Calculated properties

Ca4TeO3 in Pm-3m by SOGGA => volume of the conventional unit cell (Z = 1) 153.2 Å³
MgZn₃SSe₃ in Pmm2, No. 25 by r2SCAN meta-GGA => volume of the conventional unit cell 181.8 Å³, number of atoms in the cell 8
Sr₄Cu₄SOSe₂F₄ in I4mm, No. 107 by HSE06 hybrid DFT => volume of the conventional unit cell (32 atoms) 545.4 Å³
AlMoIrRh in Pmmm by r2SCAN meta-GGA => volume of the conventional unit cell (4 atoms) 57.70 Å³, volume per atom 14.43 Å³
CdSnO₂ (cadmium tin oxide) in Pm, No. 6 by PET-OMat-S (machine-learned potential) => volume of the conventional unit cell (12 atoms) 211.2 Å³
AlBAs₂ in R3m, No. 160 by DFT (PBEsol) => volume of the conventional unit cell (hexagonal axes, 12 atoms) 218.0 Å³
La₂GeI₂ in C2/m, No. 12 by HSE06+D3 => volume of the conventional unit cell 380.9 Å³, number of atoms in the cell 10
intermetallic Pd₅PtAu₂ in Pbam, No. 55 by r2SCAN meta-GGA => volume of the conventional unit cell (16 atoms) 249.1 Å³